DFT results

Task: estimate the r²SCAN result for Au-doped Pd3Sn (Au on 3/15 Pd sites).
Answer: volume change on formation from the elements -10.8 %, formation enthalpy -0.450 eV/atom and decomposition energy (compound minus competing phases) 0.027 eV/atom

Q: What does r²SCAN give for Cu3Al?
A: The volume change on formation from the elements is -4.10 %, the formation enthalpy is -78.0 kJ/mol, the decomposition energy (compound minus competing phases) is -6.0 kJ/mol, the tensile modulus is 142 GPa, the bulk modulus B is 152 GPa and the shear modulus (μ) is 53 GPa.

Q: What does r²SCAN give for Pt3Al?
A: The volume change on formation from the elements is -4.54 %, the formation enthalpy is -284.4 kJ/mol and the decomposition energy (compound minus competing phases) is -22.0 kJ/mol.

Q: What does r²SCAN give for Ni3In7 with Au on 1 of 6 Ni sites and Bi on 6 of 14 In sites (remark: it fails the test of stability)?
A: The volume change on formation from the elements is -10.8 %, the formation enthalpy is 0.00965 eV/atom and the decomposition energy (compound minus competing phases) is 0.18 eV/atom.

Task: estimate the r²SCAN result for AuSn2 co-doped with Co (1 of 8 Au sites) and Pb (6 of 16 Sn sites).
Answer: volume change on formation from the elements 2.42 %, formation enthalpy -0.0822 eV/atom and decomposition energy (compound minus competing phases) 0.0463 eV/atom

Task: estimate the r²SCAN result for NiAl.
Answer: volume change on formation from the elements -11.2 %, formation enthalpy -130.6 kJ/mol, decomposition energy (compound minus competing phases) -11.0 kJ/mol, tensile modulus 219 GPa, bulk modulus B 177 GPa and shear modulus (μ) 85 GPa

Task: estimate the r²SCAN result for Pd-doped PtSn (Pd on 5/10 Pt sites).
Answer: volume change on formation from the elements -5.22 %, formation enthalpy -0.623 eV/atom and decomposition energy (compound minus competing phases) -0.00030 eV/atom

Q: What does r²SCAN give for Bi-doped Cu5Sn4 (Bi on 1/12 Sn sites)?
A: The volume change on formation from the elements is -6.69 %, the formation enthalpy is -0.0149 eV/atom and the decomposition energy (compound minus competing phases) is 0.0274 eV/atom.

Task: estimate the r²SCAN result for AuIn2.
Answer: volume change on formation from the elements 1.14 %, formation enthalpy -90.3 kJ/mol and decomposition energy (compound minus competing phases) -57 kJ/mol

Task: estimate the r²SCAN result for AuSn2 co-doped with Co (2 of 8 Au sites) and Al (3 of 16 Sn sites) (remark: it fails the test of stability).
Answer: volume change on formation from the elements 0.83 %, formation enthalpy -0.1117 eV/atom and decomposition energy (compound minus competing phases) 0.1264 eV/atom

Q: What does r²SCAN give for Ni3Ga4 co-doped with Cu (12 of 24 Ni sites) and Zn (16 of 32 Ga sites)?
A: The volume change on formation from the elements is -7.07 %, the formation enthalpy is -0.237 eV/atom and the decomposition energy (compound minus competing phases) is 0.033 eV/atom.

Task: estimate the r²SCAN result for Al-doped Ag5Zn8 (Al on 1/16 Zn sites).
Answer: volume change on formation from the elements -0.976 %, formation enthalpy -0.0344 eV/atom and decomposition energy (compound minus competing phases) 0.000057 eV/atom

Task: estimate the r²SCAN result for Al-doped PtGa (Al on 5/12 Ga sites).
Answer: volume change on formation from the elements -11.1 %, formation enthalpy -0.857 eV/atom and decomposition energy (compound minus competing phases) -0.000088 eV/atom

Task: estimate the r²SCAN result for PtSn4 with Co on 2 of 4 Pt sites.
Answer: volume change on formation from the elements -6.80 %, formation enthalpy -0.167 eV/atom and decomposition energy (compound minus competing phases) -0.0041 eV/atom

Task: estimate the r²SCAN result for In-doped AuAl (In on 6/12 Al sites).
Answer: volume change on formation from the elements -0.872 %, formation enthalpy -0.332 eV/atom and decomposition energy (compound minus competing phases) 0.0054 eV/atom

Task: estimate the r²SCAN result for Pb-doped Au5Sn (Pb on 2/4 Sn sites) (remark: it fails the test of stability).
Answer: volume change on formation from the elements 0.15 %, formation enthalpy 0.0027 eV/atom and decomposition energy (compound minus competing phases) 0.0503 eV/atom